{"formula": "ordered Sr0.2Ca0.8O", "sg": "R-3m, rhombohedral", "xc": "r2SCAN+U", "ρ [g/cc]": 3.77, "formation energy with respect to competing phases [meV/atom]": 18}
{"formula": "ilmenite-type MgSnO3", "xc": "HSE", "calculated band-gap energy [eV]": 4.60, "experimental value": "MgSnO3 (phase not stated): optical gap = 3.38 eV (film, direct allowed, spray-deposited from 1:1 Mg:Sn solution, annealed at 500 C, Tauc plot)"}
{"formula": "HfTa15O35", "sg": "Pm, monoclinic", "xc": "r2SCAN, from the optical spectrum", "Drude plasma frequency [eV]": 1.50}
{"formula": "Al3P2As", "sg": "I-4m2, tetragonal", "xc": "GGA-PBEsol", "calculated Eg^dir [eV]": 1.742}
{"formula": "NiCu2Al", "sg": "F-43m", "xc": "r²SCAN", "E_form [eV atom⁻¹]": -0.27}
{"formula": "K4ZnO3", "sg": "C2/m, monoclinic", "xc": "r²SCAN", "calculated direct band gap [eV]": 1.73}
{"formula": "Li2MgPt3O8", "sg": "R-3m", "xc": "r²SCAN", "ρ [g/cc]": 7.92, "formation energy with respect to competing phases [meV/atom]": -30, "cohesive energy of the solid [eV atom⁻¹]": 4.57}
{"formula": "Ac4Ir3", "sg": "I-43d, cubic", "xc": "r²SCAN", "total magnetic moment per atom [μB per atom]": 0.00}
{"formula": "KHgCl", "sg": "Cmcm, orthorhombic", "case": "wavelength: 633, thickness: 10", "xc": "r²SCAN", "CIE b*": -5, "chroma C*": 7, "α_sol (flat surface) [%]": 72, "visible light transmittance of a film 10 nm thick [%]": 47, "width of the spectral range with hyperbolic behavior [eV]": 0.61, "reflectance contrast between polarisations at 633 nm [points]": 22}
{"formula": "PdRuCo8", "sg": "P2/c, monoclinic", "case": "(2,2) superlattice", "xc": "MACE-MPA-0 (machine-learned potential)", "E_form [eV atom⁻¹]": 0.11}
{"formula": "CSiO4", "sg": "F-43m, cubic", "xc": "PBE0", "calculated band-gap energy [eV]": 8.32}
{"formula": "sulvanite-type Cu3NbS4", "xc": "r2SCAN+rVV10", "ρ [g/cc]": 4.25, "formation energy with respect to competing phases [meV/atom]": -43, "cohesive energy of the solid [eV atom⁻¹]": 4.62}
{"formula": "Na2Sm2Hg2Tl3", "sg": "P-3m1, trigonal", "xc": "r²SCAN", "remark": "4f moments left out", "total magnetic moment per atom [μB per atom]": 0.00}
{"formula": "FeSI", "sg": "I212121, orthorhombic", "xc": "r²SCAN", "maximal altermagnetic spin-splitting energy [eV]": 0.79, "average altermagnetic (AM) splitting of opposite-spin bands [eV]": 0.124, "energy of the lowest non-altermagnetic order relative to the lowest altermagnetic order [meV per magnetic atom]": 33.0}
{"formula": "YAlF6", "sg": "R-3, rhombohedral", "xc": "r²SCAN", "ρ [g/cc]": 3.26, "formation energy with respect to competing phases [meV/atom]": 42, "cohesive energy of the solid [eV atom⁻¹]": 5.76}
{"formula": "AgCl", "sg": "P63mc, hexagonal", "xc": "GLLB-SC", "calculated band-gap energy [eV]": 2.97, "experimental value": "AgCl (Fm-3m): band gap = 3.2 eV (298 K)"}
{"formula": "pyrochlore Sc2Si2O7", "sg": "Fd-3m", "xc": "r²SCAN", "ρ [g/cc]": 4.28, "formation energy with respect to competing phases [meV/atom]": 68, "cohesive energy of the solid [eV atom⁻¹]": 6.76, "experimental value": "density = 4.28 g/cm³ (pyrochlore)"}
{"formula": "Al3SbAs2", "sg": "I-4m2", "xc": "GGA-PBEsol", "C13 [GPa]": 49.10, "C33 [GPa]": 94.99, "C44 [GPa]": 44.58, "ν_VRH": 0.272, "estimated Vickers hardness (empirical correlation) [GPa]": 5.275, "speed of sound (longitudinal, polycrystalline) [km/s]": 5.340}
{"formula": "SnGeO4", "sg": "I-4", "xc": "GGA-PBE", "ε(0)": 5.7}
{"formula": "TiSiC2", "sg": "P3m1, trigonal", "case": "-1% uniaxial strain parallel to [1-100]", "xc": "GGA-PBEsol", "shear sound speed (polycrystalline) [km/s]": 4.636, "Debye temperature (elastic) [K]": 685.3}
{"formula": "La2O2Te", "sg": "I4/mmm, tetragonal", "case": "temperature: 300", "xc": "Boltzmann equation in PET-MAD, on a structure that the potential relaxed and DFT didn't", "fractional contribution of the wave-like channel to κph at T = 300 K from the BTE using a machine-learning potential (MLP) [%]": 1, "fractional four-phonon scattering rate Γ4/Γ_tot of heat-carrying phonons at 300 K from the Boltzmann transport equation (BTE) using an ML interatomic potential [%]": 11, "cutoff MFP giving half of the total lattice thermal conductivity at 300 K by the BTE with a machine-learned force field [nm]": 33.9}
{"formula": "Sr2PbFeO6", "sg": "P21/c, monoclinic", "xc": "r2SCAN+rVV10", "site magnetic moment (max.) [Bohr magnetons]": 3.04, "magnetization [T]": 0.00, "energetic preference for ferromagnetism over the lowest-lying alternative ordering [meV per magnetic atom]": -18}
{"formula": "Th2SbN2", "sg": "I4/mmm, tetragonal", "xc": "r2SCAN+rVV10", "ρ [g/cc]": 9.07, "cohesive energy of the solid [eV atom⁻¹]": 6.79, "D(EF) [per eV per atom]": 0.18, "experimental value": "density = 9.17 g/cm³ (U2N2Sb type, X-ray density)"}
{"formula": "ordered AgTe2I0.5Br0.5", "sg": "C2, monoclinic", "xc": "r2SCAN+rVV10", "volume per atom [Å^3/atom]": 33.1}